Calculated properties

At the AM05 level, cubic Rb2NbCl6 (#225) shows a conventional cell volume (Z = 4) of 1044 Å³.
According to r2SCAN+rVV10, tetragonal vanadium nitride (VN) (#109) has a unit cell volume (Z = 4) of 67.98 Å³ and a volume per atom of 8.497 Å³.
According to PET-MAD-S 1.6 (machine-learned potential), hexagonal V4AlSnC2 (#187) has a conventional cell volume of 101.3 Å³ and a number of atoms in the cell of 8.
At the PBEsol level, cubic ordered InSb0.75As0.25 (#215) shows a cell volume of 264.3 Å³, a number of atoms in the cell of 8 and a volume per atom of 33.03 Å³.
According to HSE06, monoclinic AgSb (#11) has a volume of the conventional unit cell (4 atoms) of 89.64 Å³.
According to PET-MAD-S 1.6 (machine-learned potential), orthorhombic MgZn3S2Se2 (#25) has a unit cell volume of 175.2 Å³, a number of formula units Z of 1 and a volume per atom of 21.90 Å³.
At the PET-OMat-S (machine-learned potential) level, monoclinic La3Au3Al4Ga2 (#8) shows a volume of the unit cell of 541.8 Å³ and a number of atoms in the cell of 24.
According to r²SCAN, orthorhombic Nb2Fe3Pt3 (#47) has a volume of the conventional unit cell (Z = 1) of 114.4 Å³ and a volume per atom of 14.30 Å³.